Calculated properties

With DFT (r2SCAN), we obtain for Ag3PtLa4 (Pmm2) a width of the photon-energy range with hyperbolic dispersion of 0.00 eV and a mean imaginary dielectric constant ε₂ due to interband transitions at wavelengths of 800 to 2500 nm of 37.